With DFT-LDA, we obtain for B2 CoAl (Pm-3m) (at 6 GPa) a density of states within about 0.2 eV of the Fermi energy of 0.366 states/eV per atom and a Fermi-surface average of v_F of 3.182 10⁵ m/s.